Simulation summary

We ran DFT (PBEsol) on Ga$_3$NPAs (#156) and found that its volume of the unit cell (6 atoms) is 107.4 Å³.

We ran r2SCAN meta-GGA on Sn$_2$HfCuS$_5$ (#36) and found that its cell volume is 771.1 Å³ and its number of atoms in the cell is 36.

When ZrTiC$_2$ (#186) is calculated with DFT (PBEsol), the cell volume is 102.9 Å³ and the number of atoms in the cell is 8.

When CaAs$_2$O$_6$ (#162) is calculated with DFT (PBEsol), the cell volume (Z = 1) is 104.5 Å³ and the volume per atom is 11.61 Å³.

We ran SevenNet-l3i5 (machine-learned potential) on Ga$_2$PtNiZr$_8$ (#89) and found that its cell volume V (Z = 1) is 243.1 Å³.

When CaMgSi (calcium magnesium silicide) (#62) is calculated with PET-OMat-S+D3(BJ) (machine-learned potential), the cell volume is 262.1 Å³ and the number of formula units Z is 4.

When AgTi (#51) is calculated with DFT (PBEsol), the cell volume V (4 atoms) is 65.24 Å³.

We ran HSE06 hybrid DFT on TlCa6La5Ga18O6S36 (P1) and found that its cell volume (72 atoms) is 1588 Å³ and its volume per atom is 22.06 Å³.

When IrPt$_3$Si$_4$ (#6) is calculated with PET-OMat-S (machine-learned potential), the volume of the conventional unit cell (Z = 1) is 120.5 Å³.

We ran r2SCAN+D4 on VTi$_2$ (#164) and found that its cell volume V is 49.41 Å³ and its number of atoms in the cell is 3.

When CuFrCl$_3$ (#20) is calculated with r2SCAN+rVV10, the volume of the unit cell is 1069 Å³ and the number of atoms in the cell is 40.

When TlCsF$_2$ (#38) is calculated with optB88-vdW (remark: doubtful: it relaxed to a cell whose proportions differ from the given one's by over 8%), the conventional cell volume (8 atoms) is 200.1 Å³.

When AgYSe$_2$ (#113) is calculated with SevenNet-0+D3(BJ) (machine-learned potential), the conventional cell volume (8 atoms) is 191.6 Å³ and the volume per atom is 23.94 Å³.

When CuLaBaS$_3$ (#62) is calculated with r2SCAN meta-GGA, the cell volume (24 atoms) is 570.7 Å³.

When SnTiS$_3$Se (#156) is calculated with PBE+D3(BJ), the unit cell volume is 127.8 Å³, the number of atoms in the cell is 6 and the volume per atom is 21.29 Å³.

When BaB$_2$C$_5$ (#5) is calculated with r2SCAN meta-GGA, the cell volume (32 atoms) is 420.5 Å³.

When ZrWTe8 (P422) is calculated with DFT (PBE), the cell volume V (Z = 1) is 313.8 Å³ and the volume per atom is 31.38 Å³.

When Cu$_4$ScLa (#191) is calculated with BEEF-vdW, the unit cell volume (6 atoms) is 112.2 Å³ and the volume per atom is 18.70 Å³.

When Al$_5$Ni$_3$PtCo (#107) is calculated with r2SCAN meta-GGA, the volume of the unit cell (Z = 4) is 487.6 Å³.

When ZrV$_3$S$_5$Te$_3$ (#156) is calculated with rVV10, the conventional cell volume (Z = 1) is 267.2 Å³.

We ran PET-OMat-S (machine-learned potential) on K2NaCl3 (I4/mmm) and found that its cell volume V is 356.2 Å³ and its number of formula units Z is 2.

We ran non-SCC DFTB (tight binding) on SiO$_2$ (silicon(IV) oxide) (#9) and found that its unit cell volume (Z = 8) is 343.0 Å³.

When In$_2$PAs (#166) is calculated with GFN1-xTB (tight binding), the unit cell volume (hexagonal axes) is 673.2 Å³ and the number of atoms in the cell is 24.

When BiCsO$_2$ (#99) is calculated with DFT (PBE), the unit cell volume (Z = 1) is 102.2 Å³ and the volume per atom is 25.55 Å³.